- AlPSb (Sb fraction 0.5)/HgMgSe (Hg fraction 0.375) heterojunction, coherently strained to (110)-oriented InP: HSE06 + SOC (remark: this method failed a lab check: barrier for electrons) electron barrier from the first layer into the second -0.718 eV
- Fm-3m ScAs(100) on I4/mmm Sr2TiO4(001), fit 2: r2SCAN+rVV10 shortest distance across 1.97 Å, interface dipole 2.66 eV
- Y0.625Ca0.375TiO3 (Pnma), random-alloy phase: r2SCAN+U mean sizes of spin moments in atomic spheres (Ti) 0.43 μB
- Cs2Ba(O2)2 (I-42d): DFT (r2SCAN) electron mass (in the ab plane) 4.7 m_e, electron mass (along c) 1.2 m_e
- Rh2O3(II)-type indium oxide, +3% biaxial strain in the (001) plane: hybrid DFT (HSE06) theoretical smallest direct gap 2.228 eV; vs experimental value: unstrained In2O3 (cubic, Ia-3): band gap 2.8 eV (direct)
- 3R-molybdenum diselenide (R3m): r2SCAN+rVV10 percent change of axes for 1 percent of volume (a) 0.11, percent change of axes for 1 percent of volume (c) 0.79
- CaP5 (P21/m): DFT (r2SCAN) elastic constant (C44) 28.9 GPa, elastic constant (C55) 27.1 GPa, elastic constant (C66) 28.4 GPa, elastic constant (C15) -11.0 GPa, elastic constant (C25) -5.5 GPa, elastic constant (C35) -16.3 GPa
- Au2BaBiIn (I-4m2): r2SCAN+rVV10 shear modulus 17.7 GPa, Young's modulus 48.4 GPa, Poisson ratio 0.37, density 10.4 g/cm³, hydrostatic bulk modulus 62.4 GPa, universal anisotropy index 1.0